hexagonal Zr5Sb3As (space group No. 193) by PBEsol + SOC -> superconducting gap parameter Δ 0.31 meV, relative variation of the superconducting energy gap Δ 43 %, London magnetic penetration depth 81 nm, coherence length in the superconducting state 140 nm, Sommerfeld constant γ including the electron-phonon factor (1 + λ) 22 mJ/(K² mol of formula units), density of states at the Fermi level for both spins 0.65 per eV per atom
hexagonal CaMgGa (space group No. 189) by r2SCAN meta-GGA -> superconducting gap parameter Δ 0.016 meV, London magnetic penetration depth 56 nm, coherence length in the superconducting state 5000 nm, Sommerfeld constant γ including the electron-phonon factor (1 + λ) 5.7 mJ/(K² mol of formula units), density of states at the Fermi level for both spins 0.59 per eV per atom, ωp 4.1 eV
orthorhombic Y2AgS (space group No. 63) by r2SCAN meta-GGA -> superconducting gap parameter Δ 0.026 meV, London magnetic penetration depth 68 nm, coherence length in the superconducting state 2600 nm, Sommerfeld constant γ including the electron-phonon factor (1 + λ) 6.7 mJ/(K² mol of formula units), density of states at the Fermi level for both spins 0.51 per eV per atom, ωp 3.4 eV
1T-RhTe2 (space group P-3m1) by PBEsol + SOC -> superconducting gap parameter Δ 0.27 meV, relative variation of the superconducting energy gap Δ 42 %, London magnetic penetration depth 49 nm, coherence length in the superconducting state 320 nm, Sommerfeld constant γ including the electron-phonon factor (1 + λ) 6.0 mJ/(K² mol of formula units), density of states at the Fermi level for both spins 0.53 per eV per atom
Rb2Hg7 (space group P-3m1) by PBEsol + SOC -> superconducting gap parameter Δ 0.19 meV, relative variation of the superconducting energy gap Δ 79 %, London magnetic penetration depth 65 nm, coherence length in the superconducting state 470 nm, Sommerfeld constant γ including the electron-phonon factor (1 + λ) 12 mJ/(K² mol of formula units), density of states at the Fermi level for both spins 0.33 per eV per atom
CuAl2-type AgIn2 by r2SCAN meta-GGA -> superconducting gap parameter Δ 0.45 meV, relative variation of the superconducting energy gap Δ 35 %, London magnetic penetration depth 32 nm, coherence length in the superconducting state 330 nm, Sommerfeld constant γ including the electron-phonon factor (1 + λ) 4.7 mJ/(K² mol of formula units), density of states at the Fermi level for both spins 0.37 per eV per atom
tetragonal La2InGe2 (space group No. 127) by r2SCAN meta-GGA -> superconducting gap parameter Δ 0.15 meV, relative variation of the superconducting energy gap Δ 59 %, London magnetic penetration depth 77 nm, coherence length in the superconducting state 410 nm, Sommerfeld constant γ including the electron-phonon factor (1 + λ) 8.4 mJ/(K² mol of formula units), density of states at the Fermi level for both spins 0.47 per eV per atom
orthorhombic HfTi3N4 (space group No. 65) by PBEsol + SOC -> superconducting gap parameter Δ 1.4 meV, relative variation of the superconducting energy gap Δ 41 %, London magnetic penetration depth 36 nm, coherence length in the superconducting state 60 nm, Sommerfeld constant γ including the electron-phonon factor (1 + λ) 13 mJ/(K² mol of formula units), density of states at the Fermi level for both spins 0.40 per eV per atom